r2SCAN+U run on CaVP₄O₁₂ (C2/c, #15) finished: average on-site force constant of Ca = 145 N/m, average on-site force constant of V = 231 N/m, average on-site force constant of P = 1040 N/m, average on-site force constant of O = 394 N/m